Calculated properties

formula & symmetry & system & functional & remark & linear specific heat coefficient γ [mJ/(mol K²)] \\
\hline
Pd$_{3}$CuZn(001) & Cmcm & 8.1 Å film & PBEsol+DMFT & doubtful: differences from other cells or methods may come from unequal k-meshes, smearings or other settings & 4.035 \\
TiW$_{2}$ & I4/mmm & - & PBEsol+DMFT & - & 7.635 \\